formula  space group  system  method  result  observed
Pd6FeW  P4/mmm, No. 123  -  r2SCAN meta-GGA  energy above the ground-state hull 59 meV/atom; E_coh 4.72 eV/atom; density of states at the Fermi energy 0.50 per eV per atom; unrenormalised electronic heat capacity coefficient 9.36 mJ/(mol K²); density 12.43 g/cm^3; formation enthalpy with spin-orbit coupling -0.064 eV/atom  -
Nb4GaS8  F-43m  at 8 GPa  PBEsol+DMFT  electronic specific heat coefficient C_el/T 14.05 mJ/(mol K²)  -
WBa2O3F4  Cc, No. 9  -  r2SCAN meta-GGA  phonon contribution to the entropy (T = 50 K) 31 J/(mol K); phonon contribution to the entropy (T = 100 K) 91 J/(mol K); phonon contribution to the entropy (T = 200 K) 197 J/(mol K); phonon contribution to the entropy (T = 298 K) 276 J/(mol K); phonon contribution to the entropy (T = 600 K) 433 J/(mol K); phonon contribution to the entropy (T = 1000 K) 556 J/(mol K)  -
Ti2RhPt9  P4/mmm  -  r2SCAN meta-GGA  energy above the ground-state hull 31 meV/atom; E_coh 6.12 eV/atom; density of states at the Fermi energy 0.90 per eV per atom; unrenormalised electronic heat capacity coefficient 25.4 mJ/(mol K²); density 18 g/cm^3; formation enthalpy with spin-orbit coupling -0.608 eV/atom  -
Ir3Cr  Pm-3m, No. 221  (110)-plane biaxial strain: -0.75%  PBEsol+DMFT  electronic specific heat coefficient C_el/T 16.824 mJ/(mol K²)  -
Sr2O(CN2)  R-3m  -  a learned potential, harmonic, at constant volume, without any electrons' part, on a structure that the potential relaxed and DFT didn't  constant-volume heat capacity C_V at 298 K (MLIP, harmonic approximation) 114.0 J/(mol K)  -
Sr2Pt4Al3  Cmce  -  r2SCAN meta-GGA  energy above the ground-state hull 71 meV/atom; E_coh 5.12 eV/atom; density of states at the Fermi energy 0.37 per eV per atom; unrenormalised electronic heat capacity coefficient 7.92 mJ/(mol K²); density 10.06 g/cm^3; formation enthalpy with spin-orbit coupling -0.965 eV/atom  -
ordered Sr0.25Ca0.75Zn  P4/mmm, No. 123  -  r2SCAN meta-GGA  energy above the ground-state hull 43 meV/atom; E_coh 1.94 eV/atom; density of states at the Fermi energy 0.64 per eV per atom; unrenormalised electronic heat capacity coefficient 3.00 mJ/(mol K²); density 3.80 g/cm^3  -
ordered LaAs0.75Sb0.25  Cmmm, No. 65  -  DFT (PBEsol)  lowest q = 0 optical phonon frequency ν_opt (minus sign if imaginary) 71.40 cm-1; α_V/3 (300 K) 10.36 ppm/°C; heat-capacity-weighted average of the mode Grüneisen parameters at 300 K 1.537; C_p(300 K) 49.38 J/(mol K); 298.15 K entropy 80.38 J/(mol K)  -
LiBa2AuSb2  P-6m2  -  r²SCAN+rVV10  energy above the ground-state hull 5 meV/atom; E_coh 3.68 eV/atom; density of states at the Fermi energy 0.011 per eV per atom; unrenormalised electronic heat capacity coefficient 0.18 mJ/(mol K²); density 6.45 g/cm^3; formation enthalpy with spin-orbit coupling -1.100 eV/atom  -
AlSc6As2Se3  C2/m, No. 12  -  r2SCAN meta-GGA  energy above the ground-state hull 78 meV/atom; E_coh 4.91 eV/atom; density of states at the Fermi energy 0.30 per eV per atom; unrenormalised electronic heat capacity coefficient 8.5 mJ/(mol K²); density 4.54 g/cm^3  -
Ga2Cu2La  I4/mmm, No. 139  -  r2SCAN meta-GGA  energy above the ground-state hull 49 meV/atom; E_coh 3.92 eV/atom; density of states at the Fermi energy 0.55 per eV per atom; unrenormalised electronic heat capacity coefficient 6.50 mJ/(mol K²); density 7.33 g/cm^3  -
Ga4Pu  Imma, No. 74  -  r2SCAN meta-GGA  energy above the ground-state hull 19 meV/atom; E_coh 3.30 eV/atom; density of states at the Fermi energy 0.47 per eV per atom; unrenormalised electronic heat capacity coefficient 5.55 mJ/(mol K²); density 9.21 g/cm^3; formation enthalpy with spin-orbit coupling -0.376 eV/atom  -
SnSi5  P3m1, No. 156  -  PET-OMAD-S (machine-learned potential)  298.15 K entropy 148.20 J/(mol K)  -
Mn4LiO8  P212121, No. 19  -  r²SCAN+U  constant-volume heat capacity at 50 K 16 J/(mol K); constant-volume heat capacity at 100 K 58 J/(mol K); constant-volume heat capacity at 200 K 162 J/(mol K); constant-volume heat capacity at 298 K 228 J/(mol K); constant-volume heat capacity at 600 K 295 J/(mol K); constant-volume heat capacity at 1000 K 313 J/(mol K)  -
FeNi2S4  Fd-3m, No. 227  -  r2SCAN meta-GGA  energy above the ground-state hull 0.0 meV/atom; E_coh 4.20 eV/atom; density of states at the Fermi energy 0.45 per eV per atom; unrenormalised electronic heat capacity coefficient 7.49 mJ/(mol K²); density 4.47 g/cm^3  density = 4.8 g/cm³ (violarite)